Computed values

1. NaBN$_2$H$_6$ (P2$_1$/c): r²SCAN modulus of elasticity in shear 7.7 GPa, modulus of elasticity in tension 20.1 GPa, Poisson coefficient 0.31, density 1.26 g/cc, hydrostatic bulk modulus 16.4 GPa, Ranganathan–Ostoja-Starzewski anisotropy index 2.9
2. CdCoSe$_2$ (P$\bar{4}$m2): DFT-LDA (remark: not the ground state) C$_{33}$ 27.14 GPa, C$_{44}$ 11.84 GPa, Poisson's ratio (Hill) 0.286
3. K$_8$Na$_3$Tl$_{13}$ (R$\bar{3}$m): r²SCAN formation enthalpy -0.2 eV/atom
4. La$_5$SeS$_4$ (Immm): r2SCAN+rVV10 (remark: metallic, and in good metals electrons carry most of the heat) K/μ 2.09, longitudinal sound velocity 4.89 km s⁻¹, transverse wave speed c$_T$ 2.64 km s⁻¹, average sound velocity 2.95 km s⁻¹, Debye temp. 297 K, minimum lattice thermal conductivity 0.65 W m-1 K-1
5. wurtzite AlN (P6$_3$mc), Ge-vacancy pair ($\mathrm{Ge_{Al}}$–$\mathrm{V_{N}}$): HSE association energy for $\mathrm{Ge_{Al}}^{+1}$ + $\mathrm{V_{N}}^{+2}$ → ($\mathrm{Ge_{Al}}$-$\mathrm{V_{N}}$)$^{+3}$ (isolated defects minus complex) -0.92 eV, association energy for $\mathrm{Ge_{Al}}^{+1}$ + $\mathrm{V_{N}}^{+1}$ → ($\mathrm{Ge_{Al}}$-$\mathrm{V_{N}}$)$^{+2}$ (isolated defects minus complex) 0.00 eV, association energy for $\mathrm{Ge_{Al}}^{+1}$ + $\mathrm{V_{N}}^{0}$ → ($\mathrm{Ge_{Al}}$-$\mathrm{V_{N}}$)$^{+1}$ (isolated defects minus complex) 1.23 eV, association energy for $\mathrm{Ge_{Al}}^{+1}$ + $\mathrm{V_{N}}^{-1}$ → ($\mathrm{Ge_{Al}}$-$\mathrm{V_{N}}$)$^{0}$ (isolated defects minus complex) 2.60 eV, association energy for $\mathrm{Ge_{Al}}^{-1}$ + $\mathrm{V_{N}}^{-1}$ → ($\mathrm{Ge_{Al}}$-$\mathrm{V_{N}}$)$^{-2}$ (isolated defects minus complex) 2.70 eV
6. Ca2ZnSnO5 (Cmc21): HSE computed minimum direct band gap 3.72 eV, computed band gap with SOC 3.72 eV, computed smallest same-k valence-to-conduction gap with SOC 3.72 eV
7. Cd$_2$SrS$_3$ (Immm): HSE computed lowest direct bandgap 2.239 eV
8. amorphous Ge$_{16}$Se$_{70}$S$_{14}$: r2SCAN+rVV10 (remark: a learned potential made the glass) density 3.908 g/cc, modulus of elasticity in tension 12.647 GPa, average atomic coordination 2.327, average bond length d$_{avg}$ 2.338 Å, energy of formation from the elements -0.063 eV/atom
9. KTl2TiBr6 (P-1): r2SCAN+U+rVV10 CBM effective mass 4.10 mₑ
10. Mg$_{13}$Cd$_3$Zn$_2$Ni$_3$O$_{21}$ (Cm): r2SCAN+U formation enthalpy -2.4 eV/atom
11. ScIr$_2$In (P4/mmm): r²SCAN ħω_ph at 50% of cumulative ρ(77 K) 12 meV
12. RbLuBeF$_6$ (P2$_1$/m): r²SCAN CBM effective mass 0.57 mₑ
13. La2Te (Cmcm): r2SCAN+rVV10 La 5d electron count per atom (filled states) 2.4, centroid of the occupied La 5d PDOS (E$_F$ = 0) -1.47 eV, La 4f electron count per atom (filled states) 0.1, centroid of the occupied La 4f PDOS (E$_F$ = 0) -1.51 eV, Te 5s electron count per atom (filled states) 1.5, centroid of the occupied Te 5s PDOS (E$_F$ = 0) -11.93 eV
14. HgZn$_3$Se$_4$ (Pmn2$_1$), Se-site vacancy, 2a site, fractional coordinates 0, 0.16, 0.4, growth limit where the defect forms most readily: r2SCAN+rVV10 with HSE06 band edges (remark: further charges may be stable) E$_f$(q = +2, E$_F$ = E$_{VBM}$) 0.86 eV, E$_f$(q = 0, E$_F$ = E$_{VBM}$) 1.86 eV
15. SrCaLaSbO$_6$ (Pc): r2SCAN shifted to the HSE06 gap refractive index in the long-wavelength limit 1.90, high-frequency dielectric constant ε$_∞$ 3.60, refractive index at 589 nm 1.92, long-wavelength refractive-index anisotropy 0.022, birefringence Δn at 589 nm 0.023, V-number 46
16. Mn$_2$Zr$_2$CSn$_2$ (I4/mmm): GGA-PBEsol lowest ω$_{opt}$(Γ) (< 0 if imaginary) 86.75 cm⁻¹